First-principles data

Q: What does r2SCAN with the coupling to phonons give for Sc$_{3}$AlB in Pm$\bar{3}$m (spin-orbit: if heavy)?
A: The r2SCAN electronic specific heat coefficient γ, including any spin-orbit correction is 21.55 mJ/(mol K²).